Calculated properties

When MnNi2Pd8 in No. 12 is calculated with r2SCAN, the resistivity–mean free path product along the worst axis is 15.4 ×10⁻¹⁶ Ω m² and the spin polarization of the current is 63 %. We ran r2SCAN on Sr3Pd3In8 in No. 71 and found that its resistivity–mean free path product along the worst axis is 35.4 ×10⁻¹⁶ Ω m². When Rh2Te in No. 189 is calculated with r2SCAN, the resistivity–mean free path product along the worst axis is 28.9 ×10⁻¹⁶ Ω m². We ran r2SCAN on LaAgIn in No. 187 and found that its resistivity–mean free path product along the worst axis is 32.0 ×10⁻¹⁶ Ω m² and its spin polarization of the current is 11 %. We ran r2SCAN on La3FeAg in No. 12 and found that its resistivity–mean free path product along the worst axis is 35.0 ×10⁻¹⁶ Ω m² and its spin polarization of the current is 17 %. When Y4NiSe2S in No. 10 is calculated with r2SCAN, the resistivity–mean free path product along the worst axis is 58.5 ×10⁻¹⁶ Ω m². We ran r2SCAN on Pt8As in No. 139 and found that its resistivity–mean free path product along the worst axis is 8.75 ×10⁻¹⁶ Ω m². When Ag3Br4 in No. 141 is calculated with r2SCAN+rVV10, the resistivity–mean free path product along the worst axis is 405 ×10⁻¹⁶ Ω m². When ordered MgGa0.8Al0.2 in No. 123 is calculated with r2SCAN, the resistivity–mean free path product along the worst axis is 10.1 ×10⁻¹⁶ Ω m². When TaV3C2 in No. 74 is calculated with r2SCAN, the resistivity–mean free path product along the worst axis is 12.6 ×10⁻¹⁶ Ω m². We ran r2SCAN on Fe14CoZn in No. 65 and found that its resistivity–mean free path product along the worst axis is 12.5 ×10⁻¹⁶ Ω m² and its spin polarization of the current is 63 %. When Co4Ni in No. 87 is calculated with r2SCAN, the resistivity–mean free path product along the worst axis is 7.31 ×10⁻¹⁶ Ω m² and the spin polarization of the current is 58 %. When W2B in I4/mcm is calculated with r2SCAN, the resistivity–mean free path product along the worst axis is 9.08 ×10⁻¹⁶ Ω m². We ran r2SCAN+rVV10 on BiInS2 in No. 166 and found that its resistivity–mean free path product along the worst axis is 970 ×10⁻¹⁶ Ω m². When CaAg2ZnGa in No. 44 is calculated with r2SCAN, the resistivity–mean free path product along the worst axis is 14.5 ×10⁻¹⁶ Ω m². We ran r2SCAN on Pd6Cu5Bi in No. 65 and found that its resistivity–mean free path product along the worst axis is 20.7 ×10⁻¹⁶ Ω m². When Ni2SbTe2 in No. 194 is calculated with r2SCAN+rVV10, the resistivity–mean free path product along the worst axis is 37.7 ×10⁻¹⁶ Ω m². When RhAuBi6 in R-3 is calculated with r2SCAN+rVV10, the resistivity–mean free path product along the worst axis is 25.8 ×10⁻¹⁶ Ω m². When Zr2PdAs2 in No. 194 is calculated with r2SCAN, the resistivity–mean free path product along the worst axis is 54.9 ×10⁻¹⁶ Ω m². When orthorhombic Pt3Si is calculated with r2SCAN, the resistivity–mean free path product along the worst axis is 35.3 ×10⁻¹⁶ Ω m². When CuNiRhS4 in Imma is calculated with r2SCAN, the resistivity–mean free path product along the worst axis is 95.2 ×10⁻¹⁶ Ω m². We ran r2SCAN on Ba3Mg3Ag8 in No. 71 and found that its resistivity–mean free path product along the worst axis is 28.7 ×10⁻¹⁶ Ω m². When BaSrRu2Ge2 in P4mm is calculated with r2SCAN, the resistivity–mean free path product along the worst axis is 65.7 ×10⁻¹⁶ Ω m². We ran r2SCAN+rVV10 on BaLa5Se6 in No. 12 and found that its resistivity–mean free path product along the worst axis is 18.8 ×10⁻¹⁶ Ω m². We ran r2SCAN on Ba4Sr4Ca3 in C2/m and found that its resistivity–mean free path product along the worst axis is 106 ×10⁻¹⁶ Ω m². We ran r2SCAN on Sc2Fe3Co in No. 194 and found that its resistivity–mean free path product along the worst axis is 26.7 ×10⁻¹⁶ Ω m² and its spin polarization of the current is 66 %. We ran r2SCAN on HfNiRhAu in No. 47 and found that its resistivity–mean free path product along the worst axis is 52.5 ×10⁻¹⁶ Ω m². When Ca2Au2Ga in No. 71 is calculated with r2SCAN, the resistivity–mean free path product along the worst axis is 27.2 ×10⁻¹⁶ Ω m². When La3Pd4 in R-3 is calculated with r2SCAN, the resistivity–mean free path product along the worst axis is 35.5 ×10⁻¹⁶ Ω m². When Sr2Rh2Al3 in No. 12 is calculated with r2SCAN, the resistivity–mean free path product along the worst axis is 35.6 ×10⁻¹⁶ Ω m². We ran r2SCAN on Ti6GeSi2 in No. 189 and found that its resistivity–mean free path product along the worst axis is 50.9 ×10⁻¹⁶ Ω m². We ran r2SCAN+rVV10 on Th6As2P3S in No. 12 and found that its resistivity–mean free path product along the worst axis is 20.1 ×10⁻¹⁶ Ω m².